According to PBEsol, HfTiO4 (P4/mmm) has a unit cell volume (6 atoms) of 59.20 Å³ and a volume per atom of 9.867 Å³. At the r²SCAN level, Yb2SiO4(CO3) (P-1) shows a volume of the conventional unit cell of 243.8 Å³ and a number of atoms in the cell of 22. According to PET-OMat-S (machine-learned potential), CdZnSiTe4 (Aem2) has a volume of the conventional unit cell (28 atoms) of 940.8 Å³. According to PBEsol, Zn4HfSn3O12 (P-1) has a conventional cell volume of 221.5 Å³ and a number of formula units Z of 1. According to r2SCAN+rVV10, Li3Cr2MoO6 (C2/m) has a unit-cell volume of 214.3 Å³, a number of atoms in the cell of 24 and a volume per atom of 8.930 Å³. According to r2SCAN+rVV10, PbI2 (Pnma) has a cell volume of 462.7 Å³ and a number of formula units Z of 4. At the PET-OMat-S (machine-learned potential) level, Ta5W3 (Im-3m) shows a volume of the unit cell of 277.6 Å³ and a number of atoms in the cell of 16. According to HSE06, Ba2RuZnO6 (Fm-3m) (remark: not the ground state) has a unit cell volume of 523.6 Å³ and a number of formula units Z of 4. According to LDA, Au3Al2 (I4/mmm) has a unit cell volume (10 atoms) of 159.4 Å³ and a volume per atom of 15.94 Å³. According to PBEsol, CsRb3Mn2Sb4 (Amm2) has a conventional cell volume of 713.1 Å³ and a number of formula units Z of 2. According to r²SCAN, YAgSe2 (P3m1) has a unit cell volume of 105.6 Å³ and a number of formula units Z of 1. According to PBEsol, Pd2Au3In3 (P-62m) has a cell volume (Z = 1) of 143.3 Å³. According to r²SCAN, CoMnS2 (R3m) has a volume of the conventional unit cell (hexagonal axes, Z = 3) of 235.6 Å³. At the PBE level, TaWB2 (R-3m) shows a unit cell volume (hexagonal axes) of 139.5 Å³, a number of formula units Z of 3 and a volume per atom of 11.62 Å³. According to r2SCAN+rVV10, Y2SbO5 (P21/c) has a cell volume V of 871.7 Å³ and a number of atoms in the cell of 64. At the r²SCAN level, ScPd9Sb2 (P4/mmm) shows a unit cell volume (Z = 1) of 192.4 Å³. At the WC level, Sr2RuPt3Si4 (P-4m2) shows a cell volume V (10 atoms) of 179.4 Å³ and a volume per atom of 17.94 Å³. According to r²SCAN, TiAlO3 (R-3) has a unit cell volume (hexagonal axes, 30 atoms) of 286.1 Å³ and a volume per atom of 9.537 Å³. At the r²SCAN level, Y6CoS4 (Cmcm) shows a unit cell volume (44 atoms) of 995.7 Å³. According to r²SCAN, YAgTe2 (P-3m1) has a conventional cell volume of 115.6 Å³ and a number of atoms in the cell of 4. According to r²SCAN, Ti4Au2SiC2 (R3m) has a volume of the unit cell (hexagonal axes) of 374.8 Å³, a number of atoms in the cell of 27 and a volume per atom of 13.88 Å³. At the MACE-MPA-0 (machine-learned potential) level, Al4P3As (R3m) shows a unit cell volume (hexagonal axes) of 511.0 Å³ and a number of atoms in the cell of 24. At the r²SCAN level, Li3Mg2In3 (P-4m2) shows a unit-cell volume (8 atoms) of 163.4 Å³ and a volume per atom of 20.42 Å³. According to r²SCAN, Au2InAlS2Se2 (C2) has a volume of the unit cell of 399.0 Å³ and a number of atoms in the cell of 16. At the GFN1-xTB (tight binding) level, rutile TiO2 shows a unit cell volume (6 atoms) of 55.61 Å³. According to r²SCAN, BaRu2O6 (Pbam) has a volume of the unit cell (Z = 2) of 231.0 Å³. At the r2SCAN+rVV10 level, Na3CrTi2Te6 (C2/m) shows a volume of the unit cell (Z = 2) of 636.5 Å³. At the rigid-ion Morse (force field) level, Sr6ZrO8 (Fm-3m) shows a cell volume V (60 atoms) of 1063 Å³. At the PBEsol level, V3Al4 (Immm) shows a volume of the conventional unit cell of 198.9 Å³ and a number of formula units Z of 2. According to r²SCAN, Ni4Si (I4/m) has a unit cell volume of 104.2 Å³ and a number of formula units Z of 2. At the r²SCAN level, MgIn3 (Pm-3m) shows a volume of the unit cell (Z = 1) of 97.21 Å³. According to r2SCAN+U, CrHfTaO6 (P42nm) has a volume of the unit cell (18 atoms) of 205.9 Å³.